With r2SCAN+rVV10, we obtain for La2AgInSe5 (Cmc21, No. 36) a nearest neighbours (Ag–Se) of 2.59 Å, a nearest neighbours (In–Se) of 2.60 Å and a nearest neighbours (La–Se) of 3.06 Å.
With r2SCAN, we obtain for Y2RhSb (P21/m) a nearest neighbours (Y–Rh) of 2.86 Å and a nearest neighbours (Rh–Sb) of 2.87 Å.
Calculations on CuScSe2 (P3m1, No. 156) with r2SCAN yield a nearest neighbours (Cu–Se) of 2.39 Å and a nearest neighbours (Sc–Se) of 2.67 Å.
With r2SCAN+rVV10, we obtain for CsSrHgI5 (C2/c, No. 15) a nearest neighbours (Hg–I) of 2.81 Å, a nearest neighbours (Sr–I) of 3.13 Å and a nearest neighbours (Cs–I) of 3.72 Å.
With r2SCAN, we obtain for Y2GaSe (Cmcm, No. 63) a nearest neighbours (Ga–Ga) of 2.67 Å and a nearest neighbours (Y–Se) of 2.83 Å.
With r2SCAN, we obtain for CaRu3O12 (R3c, No. 161) a nearest neighbours (Ru–O) of 1.68 Å and a nearest neighbours (Ca–O) of 2.33 Å.
Calculations on Cs3Cr2Se4 (C2/c, No. 15) with r2SCAN+rVV10 yield a nearest neighbours (Cr–Se) of 2.45 Å and a nearest neighbours (Cs–Se) of 3.53 Å.
Calculations on ScZrIr2Ga4 (Amm2) with r2SCAN yield a nearest neighbours (Ir–Ga) of 2.53 Å, a nearest neighbours (Zr–Ir) of 2.78 Å and a nearest neighbours (Sc–Ir) of 2.81 Å.
Calculations on Sc5Sn (Cmmm, No. 65) with r2SCAN yield a nearest neighbours (Sc–Sc) of 3.17 Å and a nearest neighbours (Sc–Sn) of 3.17 Å.
Calculations on La5GeTe4 (I4/m) with r2SCAN+rVV10 yield a nearest neighbours (La–Ge) of 3.04 Å and a nearest neighbours (La–Te) of 3.22 Å.
With r2SCAN+rVV10, we obtain for K4La3YS8 (R-3m, No. 166) a nearest neighbours (Y–S) of 2.80 Å, a nearest neighbours (La–S) of 2.89 Å and a nearest neighbours (K–S) of 3.19 Å.
With r2SCAN+U, we obtain for Na2CuF4 (P21/c) a nearest neighbours (Cu–F) of 1.90 Å and a nearest neighbours (Na–F) of 2.27 Å.
Calculations on UScTc2 (P4/mmm, No. 123) with r2SCAN yield a nearest neighbours (U–Tc) of 2.76 Å and a nearest neighbours (Sc–Tc) of 2.96 Å.
With r2SCAN, we obtain for Hf2ZrCu6 (P6/mmm, No. 191) a nearest neighbours (Cu–Cu) of 2.43 Å, a nearest neighbours (Hf–Cu) of 2.83 Å and a nearest neighbours (Zr–Cu) of 2.85 Å.
With r2SCAN, we obtain for CrCo2Ir (Cmcm, No. 63) a nearest neighbours (Co–Co) of 2.52 Å, a nearest neighbours (Co–Ir) of 2.55 Å and a nearest neighbours (Cr–Co) of 2.57 Å.
With r2SCAN, we obtain for Ba2GeN2 (Cmce, No. 64) a nearest neighbours (Ge–N) of 1.85 Å and a nearest neighbours (Ba–N) of 2.71 Å.